Computed values

Within DFT (PBE), SmRu2SiC (Cmcm) is found to have a cell volume V (Z = 4) of 309.8 Å³.

Within r2SCAN meta-GGA, NbO2F (Amm2) is found to have a unit-cell volume of 241.8 Å³, a number of formula units Z of 4 and a volume per atom of 15.11 Å³.

SrPd4O8 (R-3m) was studied in PET-MAD-S 1.6 (machine-learned potential), where its cell volume V (hexagonal axes, Z = 3) equals 570.9 Å³.

Within HSE06 hybrid DFT, MoIr2Al (P4/mmm) is found to have a unit cell volume of 55.65 Å³, a number of atoms in the cell of 4 and a volume per atom of 13.91 Å³.

CoTa2S6 (C2/m) was studied in r2SCAN+rVV10, where its unit cell volume equals 1346 Å³ and its number of formula units Z equals 8.

LuNiAl2 (Cmcm) was studied in r2SCAN meta-GGA, where its volume of the unit cell (16 atoms) equals 268.3 Å³ and its volume per atom equals 16.77 Å³.

Within DFT (PBE), Mg3CuO4 (C2/m) is found to have a volume of the conventional unit cell of 154.8 Å³, a number of formula units Z of 2 and a volume per atom of 9.675 Å³.

Within r2SCAN meta-GGA, RbTaO3 (R-3) is found to have a conventional cell volume (hexagonal axes, 30 atoms) of 489.5 Å³.

K2NpMoO6 (I4/mmm) was studied in r2SCAN+U, where its unit-cell volume (Z = 2) equals 277.2 Å³.

Nd2SbTe5 (Amm2) was studied in optB86b-vdW, where its unit-cell volume (Z = 2) equals 496.0 Å³.

Within MACE-MPA-0 (machine-learned potential), Mn2V2Cr3Ru (Pmmm) is found to have a volume of the unit cell (Z = 1) of 100.6 Å³ and a volume per atom of 12.58 Å³.

Sr2HgPd4Sb3 (P-4m2) was studied in PET-OMAD-S (machine-learned potential), where its conventional cell volume (Z = 1) equals 226.5 Å³ and its volume per atom equals 22.65 Å³.

Within vdW-DF2, hcp Tl is found to have a volume of the conventional unit cell of 72.74 Å³, a number of atoms in the cell of 2 and a volume per atom of 36.37 Å³.

Within PBE+D3(BJ), PbCdI4 (P2/m) is found to have a unit cell volume (Z = 1) of 231.8 Å³.

Ba3Ge4 (Immm) was studied in MACE-MPA-0 (machine-learned potential), where its unit cell volume equals 441.4 Å³ and its number of atoms in the cell equals 14.

Within r2SCAN meta-GGA, NaAsNI (R3m) is found to have a volume of the unit cell (hexagonal axes, 12 atoms) of 232.2 Å³.

HfTi2 (C2/m) was studied in PET-OMat-S (machine-learned potential), where its conventional cell volume equals 229.4 Å³ and its number of formula units Z equals 4.

Within r2SCAN+U, Ce4AmO9 (Imm2) is found to have a conventional cell volume (28 atoms) of 412.4 Å³.

Within DFT (PBEsol), Sr2CuBi (Fm-3m) is found to have a cell volume V of 480.4 Å³ and a number of formula units Z of 4.

MgPt2In (I4/mmm) was studied in optB88-vdW, where its volume of the conventional unit cell (Z = 2) equals 135.3 Å³ and its volume per atom equals 16.91 Å³.

CoAl3O6 (Ia-3) was studied in HSE06 hybrid DFT, where its volume of the conventional unit cell (80 atoms) equals 696.8 Å³.

Within r2SCAN meta-GGA, Fe5Co4Al (P4/mmm) is found to have a unit cell volume (Z = 1) of 114.7 Å³.

SnAsSe (Pnna) was studied in r2SCAN+D3(BJ), where its conventional cell volume equals 701.4 Å³ and its number of atoms in the cell equals 24.

Ni6Ga4AlTl (I4/mmm) was studied in MACE-MPA-0 (machine-learned potential), where its volume of the unit cell (Z = 2) equals 314.0 Å³ and its volume per atom equals 13.08 Å³.